Simulation summary

At the DFT-PBEsol level, Cs3BrCl2 (space group P-3m1) shows a volume of 35 A^3/atom. According to RPBE, Ba2NH (space group R-3m) (+1% biaxial strain in the (0001) plane, other dimensions held) has a strain energy of 1.423 meV per atom and a direction-averaged in-plane stress σ_ip (positive for tension) of 0.860 GPa. At the DFT-r2SCAN level, Os2Al3 (space group I4/mmm) (no spin) shows a crystallographic density D_x of 11.21 g cm⁻³, a cohesive energy per atom of 5.96 eV/atom and a total density of states (TDOS) at E_F of 0.29 per eV per atom. At the r2SCAN+rVV10 level, the (110) UTeO6 surface (space group Cmcm) shows a surface electron affinity at the semilocal level of 4.32 eV and a surface semi-local DFT ionization potential (IP) of 6.22 eV. At the DFT-r2SCAN level, CaCd2Ge2 (space group I4/mmm) shows a crystallographic density D_x of 5.95 g cm⁻³, an E_hull (compound itself excluded from the hull) of 64 meV per atom, a cohesive energy per atom of 2.68 eV/atom and a total density of states (TDOS) at E_F of 0.38 per eV per atom. At the DFT-r2SCAN level, MgCuAs (space group P63mc) shows a crystallographic density D_x of 5.51 g cm⁻³. According to r2SCAN+U, of the electrons alone, at long wavelengths, LiCoAl2O5 (space group P2/m) has a birefringence magnitude of 0.215 and a refr. index of 1.956. According to DFT (LDA), the neutral As vacancy (VAs) (next to 2 Al and 2 In) in InGaAlAs3 (space group Cm) (36-atom cell) has a mean radial displacement of the defect's first coordination shell (positive outward) of -0.249 Å and a largest displacement magnitude among host-lattice atoms of 0.545 Å. At the DFT-PBEsol level, a N dopant on an O site (NO) (site 3 of 6) in Hf3ZrO8 (space group Pmm2) (3.12% N) shows a computed width of the largest electronic gap close to E_F of 3.555 eV and a computed occupied-unoccupied gap of 0.000 eV. According to r2SCAN+U, CrOsO4 (space group Cmmm) has a crystallographic density D_x of 8.22 g cm⁻³. At the DD-r2SCANH with spin-orbit coupling level, YAl2SbS6 (space group Pm) shows a computed bandgap of 2.4 eV. According to DFT-HSE06, K2Na8O5 (space group C2/m) has a computed bandgap of 3.0 eV. At the r2SCAN+rVV10 level, NaCaNi4As4 (space group P4/nmm) shows a volume of 16 A^3/atom. At the r2SCAN+rVV10 level, BeV2O6 (space group C2) shows a crystallographic density D_x of 2.87 g cm⁻³, an E_hull (compound itself excluded from the hull) of 13 meV per atom and a cohesive energy per atom of 6.03 eV/atom. According to DFT-r2SCAN, ScZr2TaO8 (space group I-42m) has a ΔH_f of -3.6 eV/atom. According to PBE+D3(BJ), WSTe (space group P-6m2) (at 6 GPa) (remark: doubtful: the gap is so narrow that the bands may be crossed or inverted) has a computed bandgap of 0.1 eV.